{"compound": "Ba2NbWN5", "space_group": "Cmc2_1", "method": "DFT-r2SCAN", "distance to the convex hull [meV atom⁻¹]": 32, "cohesive energy (E_coh) [eV atom⁻¹]": 5.75, "ρ_calc [g/cm^3]": 6.81, "energy of formation including the spin-orbit interaction [eV atom⁻¹]": -1.026}
{"compound": "BiCr3(BO3)4", "space_group": "R32", "system": "at 600 K", "method": "r²SCAN+U", "Λ_median of heat-carrying phonons [nm]": 9.4, "median phonon group velocity (heat-carrying modes) [km s⁻¹]": 2.7, "median lifetime of heat-carrying phonons [ps]": 3.7}
{"compound": "Ti8C3N2", "space_group": "C2/m", "method": "DFT (LDA)", "DOS within ~0.4 eV of E_F [states/eV per atom]": 0.482}
{"compound": "diamond cubic Si", "space_group": "Fd-3m", "system": "Te on Si's site next to interstitial H", "method": "DFT-r2SCAN", "E_b (positive if bound) for (Te(Si)–H(i))^{•} formed from Te(Si)^{••} + H(i)′ [eV]": 1.91}
{"compound": "Zr2CrRh", "space_group": "P4/mmm", "method": "DFT-r2SCAN", "interband ε_2 at 3 eV": 16, "interband ε_2 at 5 eV": 13}
{"compound": "NbFe2Pt3", "space_group": "P4/mmm", "method": "DFT-r2SCAN", "L* (CIELAB colour)": 83, "color coordinate a*": 1, "b* (CIELAB color)": 4, "chroma (C*_ab)": 4}
{"compound": "Li2B2S5", "space_group": "Cmcm", "method": "DFT-r2SCAN", "shortest B–S bond length [Å]": 1.80, "shortest Li–S bond length [Å]": 2.54}
{"compound": "In5N4As", "space_group": "Imm2", "method": "HISS", "DOS within ~0.2 eV of E_F [states/eV per atom]": 0.046}
{"compound": "Ba2RuH6", "space_group": "Fm-3m", "system": "(110) surface, ending in 2 H over Ba2RuH2", "method": "DFT-r2SCAN", "shift of the outer H atoms toward the vacuum, relative to the slab midplane [Å]": -0.20}
{"compound": "Cs2Mo7O22", "space_group": "C2/c", "method": "DFT-r2SCAN", "average QTAIM atomic volume of Cs [Å3]": 38.0, "average QTAIM atomic volume of Mo [Å3]": 9.4, "average QTAIM atomic volume of O [Å3]": 15.5}
{"compound": "Ti3VTe8", "space_group": "R-3m", "system": "2D slab, 2-layer slab", "method": "rVV10", "energy of cleavage [J/m²]": 0.43}
{"compound": "EuZn2Sn2", "space_group": "P4/nmm", "system": "(100) surface, 4.5 Å film", "method": "HISS", "work function φ [eV]": 4.24}